According to DFT-r2SCAN, orthorhombic CaBi2Ta2O9 has a conventional cell volume of 749.3 Å³ and a number of atoms in the cell of 56.
According to DFT-r2SCAN, Dy2Mn3Co7 (R3m) has a conventional cell volume (hexagonal axes, Z = 3) of 511.6 Å³.
According to PBEsol+U, LaAuO2 (P63/mmc) has a conventional cell volume (8 atoms) of 153.2 Å³ and a volume per atom of 19.15 Å³.
At the SevenNet-l3i5+D3(BJ) (machine-learned potential) level, La2Si2O7 (C2/m) shows a conventional cell volume (22 atoms) of 323.8 Å³.
According to DFT-PBEsol, AlGaNAs (Pmc21) has a conventional cell volume of 127.1 Å³ and a number of atoms in the cell of 8.
At the DFT-r2SCAN level, Mg2ZrTiO6 (P4/mmm) shows a conventional cell volume of 124.2 Å³ and a number of formula units Z of 1.
According to PET-MAD-S 1.6 (machine-learned potential), ZrVSi2 (R-3m) (remark: doubtful: it relaxed to a cell whose proportions differ from the given one's by over 8%) has a conventional cell volume (hexagonal axes, Z = 3) of 201.3 Å³ and a volume per atom of 16.77 Å³.
At the DFT-PBE level, W2TaMoP4 (P-6m2) shows a conventional cell volume (Z = 2) of 238.6 Å³.
At the DFT-r2SCAN level, Sc3TcGa2 (Cmmm) shows a conventional cell volume (12 atoms) of 216.7 Å³.
At the LAK level, Li2MgCl4 (Cmmm) shows a conventional cell volume (14 atoms) of 272.6 Å³ and a volume per atom of 19.47 Å³.
At the DFT-HSE06 level, TlMgScCl6 (P312) shows a conventional cell volume of 266.6 Å³ and a number of atoms in the cell of 9.
At the DFT-r2SCAN level, LaNi3PtAl6 (Amm2) shows a conventional cell volume of 341.1 Å³ and a number of formula units Z of 2.